Computed values

## tetragonal Mg2Ti6Zn (space group I4/mmm, tetragonal), spin-orbit: if heavy
anisotropic Eliashberg theory in r2SCAN results
anisotropic Eliashberg Tc (r2SCAN, with any spin-orbit correction): 5.5 K